1. Mg$_{2}$C$_{3}$ (dimagnesium tricarbide) in C2/m, electron transport: r2SCAN + spin-orbit coupling peak thermoelectric power factor per relaxation time at 300 K for a thermopower magnitude of 100 μV/K or more 7.6 ×10¹⁰ W/(m K² s)
2. MgGaRhO$_{4}$ in Imma, hole transport: HSE06 + spin-orbit coupling peak τ-scaled power factor σS²/τ at 300 K 5.5 ×10¹⁰ W/(m K² s), peak τ-scaled power factor σS²/τ at 600 K 15 ×10¹⁰ W/(m K² s), peak τ-scaled power factor σS²/τ at 900 K 25 ×10¹⁰ W/(m K² s)
3. Zn$_{2}$SnSiAs$_{4}$ in I-4, electron transport: HSE06 + spin-orbit coupling peak thermoelectric power factor per relaxation time at 300 K for a thermopower magnitude of 100 μV/K or more 3.7 ×10¹⁰ W/(m K² s), peak thermoelectric power factor per relaxation time at 600 K for a thermopower magnitude of 100 μV/K or more 35 ×10¹⁰ W/(m K² s)
4. Cd$_{2}$TeS in P-4m2, hole transport: r2SCAN + spin-orbit coupling (remark: The undoped crystal's own electrons and holes change the coefficient by 10 μV/K or more up to 10¹⁸ per cm³ at 900 K, and the second set's often at heavier doping and lower temperature too. Those values hang on the gap, and on giving electrons and holes the same relaxation time. r2SCAN usually makes a gap too narrow. HSE06 gives these bands a gap of 1.15 eV) peak thermoelectric power factor per relaxation time at 300 K for a thermopower magnitude of 100 μV/K or more 4.1 ×10¹⁰ W/(m K² s)
5. K$_{3}$Si(NO$_{3}$)F$_{6}$ in P6$_{3}$/mmc, hole transport: r2SCAN + spin-orbit coupling (remark: The holes are so heavy that they may hop rather than move in bands, which the calculation assumes) peak τ-scaled power factor σS²/τ at 300 K 6.4 ×10¹⁰ W/(m K² s), peak τ-scaled power factor σS²/τ at 600 K 7.2 ×10¹⁰ W/(m K² s), peak τ-scaled power factor σS²/τ at 900 K 6.1 ×10¹⁰ W/(m K² s)
6. ZnAl$_{2}$Te$_{4}$ (zinc aluminum telluride) in I-4, electron transport: r2SCAN + spin-orbit coupling peak τ-scaled power factor σS²/τ at 300 K 11 ×10¹⁰ W/(m K² s), peak τ-scaled power factor σS²/τ at 600 K 40 ×10¹⁰ W/(m K² s), peak τ-scaled power factor σS²/τ at 900 K 76 ×10¹⁰ W/(m K² s)
7. SnSiP$_{3}$ in Pnma, electron transport: r2SCAN + spin-orbit coupling (remark: The undoped crystal's own electrons and holes change the coefficient by 10 μV/K or more up to 10²¹ per cm³ at 300 K, up to 10²¹ at 600 K and up to 10²¹ at 900 K, and the second set's often at heavier doping and lower temperature too. Those values hang on the overlap, and on giving electrons and holes the same relaxation time. r2SCAN can close a real gap. HSE06 gives these bands no gap) peak τ-scaled power factor σS²/τ at 300 K 0.033 ×10¹⁰ W/(m K² s), peak τ-scaled power factor σS²/τ at 600 K 0.10 ×10¹⁰ W/(m K² s), peak τ-scaled power factor σS²/τ at 900 K 0.24 ×10¹⁰ W/(m K² s)
8. SrTiO$_{3}$ (strontium titanium trioxide) in P4mm, electron transport: HSE06 + spin-orbit coupling peak τ-scaled power factor σS²/τ at 300 K 20 ×10¹⁰ W/(m K² s), peak τ-scaled power factor σS²/τ at 600 K 58 ×10¹⁰ W/(m K² s), peak τ-scaled power factor σS²/τ at 900 K 97 ×10¹⁰ W/(m K² s)
9. Be2Si2AsP3 in C2, holes: HSE06 + spin-orbit coupling peak thermoelectric power factor per relaxation time at 300 K for a thermopower magnitude of 100 μV/K or more 14 ×10¹⁰ W/(m K² s)
10. Ru2NbAl in Fm-3m, holes: HSE06 + spin-orbit coupling peak τ-scaled power factor σS²/τ at 300 K 12 ×10¹⁰ W/(m K² s), peak τ-scaled power factor σS²/τ at 600 K 41 ×10¹⁰ W/(m K² s), peak τ-scaled power factor σS²/τ at 900 K 81 ×10¹⁰ W/(m K² s)
11. YAgSn2Se4 in P2/m, holes: r2SCAN + spin-orbit coupling (remark: The undoped crystal's own electrons and holes change the coefficient by 10 μV/K or more up to 10¹⁸ per cm³ at 600 K and up to 10¹⁹ at 900 K, and the second set's often at heavier doping and lower temperature too. Those values hang on the gap, and on giving electrons and holes the same relaxation time. r2SCAN usually makes a gap too narrow. HSE06 gives these bands a gap of 0.90 eV) peak τ-scaled power factor σS²/τ at 300 K 20 ×10¹⁰ W/(m K² s), peak τ-scaled power factor σS²/τ at 600 K 49 ×10¹⁰ W/(m K² s), peak τ-scaled power factor σS²/τ at 900 K 74 ×10¹⁰ W/(m K² s)
12. InAl$_{3}$As$_{4}$ in P-43m, electron transport: HSE06 + spin-orbit coupling peak thermoelectric power factor per relaxation time at 300 K for a thermopower magnitude of 100 μV/K or more 9.8 ×10¹⁰ W/(m K² s), peak thermoelectric power factor per relaxation time at 600 K for a thermopower magnitude of 100 μV/K or more 37 ×10¹⁰ W/(m K² s)